Computed values

L12 ScGa3 [Pm-3m, no. 221] by WC → average DOS within approximately ±0.2 eV of the Fermi level 0.411 states/eV per atom